Measured properties

- Si (diamond, Fd-3m, 8 atoms per cell, 300 K): unit cell volume (experimental) 160.1 Å³